Bi₄Pd₃Sr₂ (I4/mmm) by r2SCAN+rVV10 → λ at the reflectance dip 480 nm, dip reflectivity R_dip 31 %
NaPtIn5 (P4/mmm) by r2SCAN → λ at the reflectance dip 410 nm, dip reflectivity R_dip 66 %
V11Pt (Immm) by r2SCAN → λ at the reflectance dip 430 nm, dip reflectivity R_dip 53 %
BaZnSi (P-6m2) by r2SCAN → λ at the reflectance dip 560 nm, dip reflectivity R_dip 32 %
MnFe3Co4 (Im-3m) by r2SCAN → λ at the reflectance dip 530 nm, dip reflectivity R_dip 51 %
In₂Zn₂CaBa (P3̄m1) by r2SCAN → λ at the reflectance dip 390 nm, dip reflectivity R_dip 47 %
rhombohedral NiLaO₃ by r2SCAN+U → λ at the reflectance dip 490 nm, dip reflectivity R_dip 12 %
In₂Ti (P4/mmm) by r2SCAN → λ at the reflectance dip 630 nm, dip reflectivity R_dip 46 %
MoWNb (P3m1) by r2SCAN → λ at the reflectance dip 500 nm, dip reflectivity R_dip 55 %
GaZn₅ (P4/mmm) by r2SCAN → λ at the reflectance dip 460 nm, dip reflectivity R_dip 83 %
InCuPdMg (F4̄3m) by r2SCAN → λ at the reflectance dip 550 nm, dip reflectivity R_dip 23 %
In₂MgSc (P4/mmm) by r2SCAN → λ at the reflectance dip 400 nm, dip reflectivity R_dip 49 %